Calculated properties

Ba2TiSnSe6 (Fm-3m, No. 225)
functional: DFT-PBEsol
lowest zone-centre optic mode frequency (negative when imaginary): -89.59 cm⁻¹

Al6P5As (P-4m2, No. 115), -0.8% uniaxial strain along [001]
functional: DFT (r2SCAN)
lowest zone-centre optic mode frequency (negative when imaginary): 84.47 cm⁻¹
direction-averaged lattice contribution to the thermal conductivity at 300 K: 55.97 W/m·K
in-plane (⊥ c) lattice thermal conductivity at 300 K: 65.60 W/m·K
c-axis component of the lattice thermal conductivity tensor at 300 K: 36.73 W/m·K
average lattice thermal conductivity of the isotopically pure crystal at 300 K: 55.97 W/m·K

Cu2Hg2Sc2TeS5 (P1)
functional: PET-OMAD-S (machine-learned potential)
lowest zone-centre optic mode frequency (negative when imaginary): 25.60 cm⁻¹

Cu2ZnSnS4 (I-4)
functional: hybrid DFT (HSE06)
lowest zone-centre optic mode frequency (negative when imaginary): 75.07 cm⁻¹

HfZnIn (P6_3/mmc, No. 194)
functional: MACE-MPA-0 (machine-learned potential)
lowest zone-centre optic mode frequency (negative when imaginary): -58.72 cm⁻¹

ZrSe3 (P2_1/m, No. 11), -1% uniaxial strain along [010]
functional: GFN1-xTB (tight binding)
lowest zone-centre optic mode frequency (negative when imaginary): 47.83 cm⁻¹

CuCd2InSe4 (Cm, No. 8)
functional: DFT (r2SCAN)
lowest zone-centre optic mode frequency (negative when imaginary): 36.69 cm⁻¹

rock-salt CdS (Fm-3m, No. 225), +0.5% biaxial strain in the (110) plane
functional: HISS
lowest zone-centre optic mode frequency (negative when imaginary): 115.5 cm⁻¹

Ga3Al2N4P (R3m, No. 160), +1% biaxial strain in the (10-10) plane
functional: PET-OMAD-S (machine-learned potential)
lowest zone-centre optic mode frequency (negative when imaginary): 70.73 cm⁻¹

ScGaN2 (P2/m, No. 10), +2.4% biaxial strain in the (100) plane, other dimensions held
functional: DFT-PBEsol
lowest zone-centre optic mode frequency (negative when imaginary): -91.21 cm⁻¹

α-SnS (Pnma), +3% biaxial strain in the (001) plane, other dimensions held
functional: MACE-MPA-0 (machine-learned potential)
lowest zone-centre optic mode frequency (negative when imaginary): 24.11 cm⁻¹

BeCd4S5 (I-4, No. 82), at 2 GPa
functional: r²SCAN+D3(BJ)
lowest zone-centre optic mode frequency (negative when imaginary): 60.21 cm⁻¹
direction-averaged optical dielectric constant: 5.461
long-wavelength refractive index n_∞ averaged over polarisation directions: 2.337
Δn (n_e − n_o): 0.011

Ba2HgIn (Fm-3m)
functional: DFT-PBEsol
lowest zone-centre optic mode frequency (negative when imaginary): 44.62 cm⁻¹

Bi4Se4I3Cl (Cm, No. 8)
functional: PET-OMat-S+D3(BJ) (machine-learned potential)
lowest zone-centre optic mode frequency (negative when imaginary): 17.80 cm⁻¹

BaMg3La2 (P4/mmm, No. 123), -3% uniaxial strain along [110]
functional: DFT (r2SCAN)
lowest zone-centre optic mode frequency (negative when imaginary): 56.68 cm⁻¹

2H-WTe2, -1.6% uniaxial strain along [0001]
functional: rVV10
lowest zone-centre optic mode frequency (negative when imaginary): 23.43 cm⁻¹